First-principles data

formula	space group	system	experiment	functional	remark	result
Ba2Sb	I422	-	-	r2SCAN	-	E$_{f}$ -1.0 eV/atom
MoTe$_{2}$	-	2D form, two stacked monolayers, same orientation, tellurium over hollow sites	-	LDA	-	adhesion energy between the two layers 0.227 J/m^2
tetragonal K$_{2}$Rb$_{4}$Te$_{3}$Xe$_{3}$	No. 139	-	-	r2SCAN	-	E$_{f}$ -0.9 eV/atom
β-BiFeO3	Pnma	-	BiFeO3 (rhombohedral R3c): density 8.33 g/cm³ (powder, X-ray density, XRD Rietveld)	HSE06	-	computed min. direct gap 2.97 eV; mass density 8.73 g cm⁻³; energy relative to the most stable decomposition products 55 meV/atom
stannite Cu2ZnGeS4	I-42m	-	-	PET-OMAD-S (machine-learned potential)	-	volume 18 Å³ per atom
L12 Al$_{3}$Hf	-	-	-	PBEsol, Reuss's bound at 300 K	-	bulk modulus in the Reuss approximation at 300 K calculated with the PBEsol functional 105 GPa
TaNbW2	P2/m	-	-	PBEsol	doubtful: it includes the strain energy of another functional's geometry	E$_{f}$ -0.1 eV/atom
Nd3Bi7	Cmmm	-	-	PBEsol, at 300 K with vibrations	-	atomic volume at 300 K with phonon contributions (PBEsol) 30.23 Å³ per atom
tetragonal GaInSb$_{2}$	No. 123	-	-	PBE+SOC	-	DOS near E$_{F}$ (about ±0.2 eV) 0.510 states/eV per atom
Hf4ZnC3	R-3m	-	-	PBE	-	magnetic moment 0.0 μB/atom
orthorhombic LiN$_{4}$Nb$_{3}$	No. 58	-	-	r2SCAN	-	volume 10 Å³ per atom
hexagonal BaHg$_{2}$Na$_{3}$	No. 191	-	-	r2SCAN	-	magnetic moment 0.0 μB/atom
orthorhombic InLiZn	No. 62	-	-	r2SCAN, from the optical spectrum	-	conduction-electron plasma energy 5.60 eV
orthorhombic CdO$_{4}$Se	No. 31	-	-	HSE06	-	computed bandgap 4.2 eV
S$_{2}$W	-	2D form, in-plane strain: +2%, biaxial	-	PBE+SOC	-	computed direct band gap 1.299 eV
hexagonal Hf$_{4}$In$_{3}$	No. 191	-	-	r2SCAN	-	E$_{f}$ -0.2 eV/atom